Sc2GeO5 (#15) was studied in r2SCAN, where its C_v(50 K) equals 13.6 J/(mol K), its C_v(100 K) equals 50.4 J/(mol K), its C_v(200 K) equals 112.0 J/(mol K), its C_v(298 K) equals 145.6 J/(mol K), its C_v(600 K) equals 182.4 J/(mol K) and its C_v(1000 K) equals 192.8 J/(mol K). Within r²SCAN+U, NiCaP4O12 (#15) is found to have a C_v(50 K) of 43 J/(mol K), a C_v(100 K) of 113 J/(mol K), a C_v(200 K) of 220 J/(mol K), a C_v(298 K) of 284 J/(mol K), a C_v(600 K) of 382 J/(mol K) and a C_v(1000 K) of 419 J/(mol K). Within r2SCAN, KVO2(SO4) (P212121) is found to have a C_v(50 K) of 37.8 J/(mol K), a C_v(100 K) of 76.5 J/(mol K), a C_v(200 K) of 124.2 J/(mol K), a C_v(298 K) of 153.9 J/(mol K), a C_v(600 K) of 196.2 J/(mol K) and a C_v(1000 K) of 212.4 J/(mol K). Within r²SCAN+rVV10, Bi2MgYbK2 (#115) is found to have a C_v(50 K) of 84.0 J/(mol K), a C_v(100 K) of 124.8 J/(mol K), a C_v(200 K) of 142.2 J/(mol K), a C_v(298 K) of 146.4 J/(mol K), a C_v(600 K) of 148.8 J/(mol K) and a C_v(1000 K) of 149.4 J/(mol K). Within r2SCAN, hydroxylborite (Mg3BO6H3) is found to have a C_v(50 K) of 9 J/(mol K), a C_v(100 K) of 55 J/(mol K), a C_v(200 K) of 144 J/(mol K), a C_v(298 K) of 198 J/(mol K), a C_v(600 K) of 263 J/(mol K) and a C_v(1000 K) of 287 J/(mol K). Within r²SCAN+rVV10, BiMg3Sb (#156) is found to have a C_v(50 K) of 48.0 J/(mol K), a C_v(100 K) of 86.0 J/(mol K), a C_v(200 K) of 111.5 J/(mol K), a C_v(298 K) of 118.5 J/(mol K), a C_v(600 K) of 123.0 J/(mol K) and a C_v(1000 K) of 124.0 J/(mol K). SnO5S (#15) was studied in r2SCAN, where its C_v(50 K) equals 21.0 J/(mol K), its C_v(100 K) equals 51.1 J/(mol K), its C_v(200 K) equals 89.6 J/(mol K), its C_v(298 K) equals 114.1 J/(mol K), its C_v(600 K) equals 150.5 J/(mol K) and its C_v(1000 K) equals 164.5 J/(mol K). yttrium sesquitelluride (Y2Te3) (#70) was studied in r²SCAN+rVV10, where its C_v(50 K) equals 59.5 J/(mol K), its C_v(100 K) equals 99.0 J/(mol K), its C_v(200 K) equals 117.5 J/(mol K), its C_v(298 K) equals 121.5 J/(mol K), its C_v(600 K) equals 124.0 J/(mol K) and its C_v(1000 K) equals 124.5 J/(mol K). Within r²SCAN+rVV10, ZrHg3S2Cl6 (#14) is found to have a C_v(50 K) of 124 J/(mol K), a C_v(100 K) of 198 J/(mol K), a C_v(200 K) of 260 J/(mol K), a C_v(298 K) of 280 J/(mol K), a C_v(600 K) of 294 J/(mol K) and a C_v(1000 K) of 298 J/(mol K). CsCl-type PtSc was studied in r2SCAN, where its C_v(50 K) equals 23.8 J/(mol K), its C_v(100 K) equals 36.4 J/(mol K), its C_v(200 K) equals 45.4 J/(mol K), its C_v(298 K) equals 47.8 J/(mol K), its C_v(600 K) equals 49.4 J/(mol K) and its C_v(1000 K) equals 49.6 J/(mol K). Within r²SCAN+U, MoInO4 (#14) is found to have a C_v(50 K) of 15.6 J/(mol K), a C_v(100 K) of 45.0 J/(mol K), a C_v(200 K) of 90.0 J/(mol K), a C_v(298 K) of 114.0 J/(mol K), a C_v(600 K) of 138.6 J/(mol K) and a C_v(1000 K) of 145.2 J/(mol K). MnCoGe (Pnma) was studied in r2SCAN, where its C_v(50 K) equals 14.7 J/(mol K), its C_v(100 K) equals 40.5 J/(mol K), its C_v(200 K) equals 62.4 J/(mol K), its C_v(298 K) equals 68.7 J/(mol K), its C_v(600 K) equals 73.2 J/(mol K) and its C_v(1000 K) equals 74.4 J/(mol K). CdNa2TeS (#156) was studied in r²SCAN+rVV10, where its C_v(50 K) equals 48.5 J/(mol K), its C_v(100 K) equals 88.5 J/(mol K), its C_v(200 K) equals 113.0 J/(mol K), its C_v(298 K) equals 119.0 J/(mol K), its C_v(600 K) equals 123.5 J/(mol K) and its C_v(1000 K) equals 124.0 J/(mol K). La2Cr3O12 (Fddd) was studied in r2SCAN, where its C_v(50 K) equals 80 J/(mol K), its C_v(100 K) equals 163 J/(mol K), its C_v(200 K) equals 258 J/(mol K), its C_v(298 K) equals 309 J/(mol K), its C_v(600 K) equals 381 J/(mol K) and its C_v(1000 K) equals 406 J/(mol K). Ba3P2Se4O4 (#2) was studied in r2SCAN, where its C_v(50 K) equals 110 J/(mol K), its C_v(100 K) equals 181 J/(mol K), its C_v(200 K) equals 238 J/(mol K), its C_v(298 K) equals 268 J/(mol K), its C_v(600 K) equals 303 J/(mol K) and its C_v(1000 K) equals 316 J/(mol K). InAgSeS (#24) was studied in r²SCAN+rVV10, where its C_v(50 K) equals 42.0 J/(mol K), its C_v(100 K) equals 68.0 J/(mol K), its C_v(200 K) equals 88.4 J/(mol K), its C_v(298 K) equals 94.0 J/(mol K), its C_v(600 K) equals 98.4 J/(mol K) and its C_v(1000 K) equals 99.2 J/(mol K).